Simulation summary

We ran DFT (PBEsol) on tetragonal Mg₄Bi₂O [I4/mmm] and found that its cell volume (Z = 2) is 282.2 Å³.
When trigonal RuCoPbO₆ [P312] is calculated with DFT (PBEsol), the unit cell volume (9 atoms) is 108.8 Å³.
When MgSn5N4 [P-6m2] is calculated with r²SCAN+rVV10, the cell volume (20 atoms) is 319.4 Å³.
We ran optB88-vdW on orthorhombic CdZn₄S₃Te₂ [Imm2] and found that its volume of the conventional unit cell is 504.3 Å³ and its number of atoms in the cell is 20.
We ran DFT (PBEsol) on TiAs [P63/mmc] and found that its unit cell volume is 134.2 Å³ and its number of atoms in the cell is 8.
We ran PET-MAD-S 1.6 (machine-learned potential) on orthorhombic MgZnLa₂Ge₂ [Immm] and found that its unit cell volume (12 atoms) is 289.0 Å³ and its volume per atom is 24.08 Å³.
When Hf3TaN4 [Pmm2] is calculated with DFT (r2SCAN), the unit-cell volume (8 atoms) is 90.55 Å³.
When cubic NaInFe₄O₈ [F4̄3m] is calculated with MACE-MPA-0 (machine-learned potential) (remark: not the ground state), the unit cell volume is 679.6 Å³, the number of atoms in the cell is 56 and the volume per atom is 12.14 Å³.
When monoclinic Al₃PAsSb [Cm] is calculated with DFT (PBEsol), the unit cell volume is 287.4 Å³ and the number of atoms in the cell is 12.
We ran SevenNet-l3i5 (machine-learned potential) on orthorhombic LaNi₂In [Amm2] and found that its cell volume V is 154.9 Å³ and its number of formula units Z is 2.
We ran MACE-MPA-0 (machine-learned potential) on tetragonal CTiO₄ [I4₁/amd] and found that its unit cell volume (Z = 4) is 208.3 Å³ and its volume per atom is 8.678 Å³.
We ran DFT (LDA) on GeSO [Cm] and found that its unit cell volume is 355.5 Å³ and its number of formula units Z is 8.
We ran DFT (LDA) on orthorhombic Cs₃AuGe₄ [Pmmn] and found that its conventional cell volume (16 atoms) is 528.6 Å³.
When tetragonal Co₂Pd₂Mn [I4mm] is calculated with DFT (PBEsol), the unit-cell volume is 126.9 Å³, the number of atoms in the cell is 10 and the volume per atom is 12.69 Å³.
When monoclinic LaBiCl₆ [C2/m] is calculated with r²SCAN+rVV10, the unit-cell volume is 495.5 Å³, the number of formula units Z is 2 and the volume per atom is 30.97 Å³.
We ran DFT (PBE) on trigonal Cu₂ZnSiO₄ [P3̄m1] and found that its unit cell volume is 89.05 Å³ and its number of formula units Z is 1.
When cubic Y₂AuIr [Fm3̄m] is calculated with rev-vdW-DF2, the volume of the unit cell (Z = 4) is 338.8 Å³.
We ran DFT (r2SCAN) on trigonal K₂MoF₆ [P3̄m1] and found that its conventional cell volume is 133.8 Å³ and its number of formula units Z is 1.
When GeSi3 [P-4m2] is calculated with GFN1-xTB (tight binding), the unit-cell volume is 90.20 Å³, the number of atoms in the cell is 4 and the volume per atom is 22.55 Å³.
We ran DFT (r2SCAN) on rhombohedral MnFe₄NiAl₄ [R3m] and found that its cell volume (hexagonal axes, 30 atoms) is 375.6 Å³ and its volume per atom is 12.52 Å³.
When FeCrF6 [P21/c] is calculated with hybrid DFT (HSE06), the volume of the conventional unit cell (Z = 2) is 208.2 Å³.
We ran HSE06+D3 on rutile TiO2 [P42/mnm] and found that its cell volume V (6 atoms) is 60.60 Å³.
When orthorhombic ZrSi [Cmmm] is calculated with WC, the volume of the conventional unit cell is 70.90 Å³ and the number of atoms in the cell is 4.
We ran DFT (r2SCAN) on orthorhombic TiNbCr [Imma] and found that its unit-cell volume is 197.2 Å³ and its number of atoms in the cell is 12.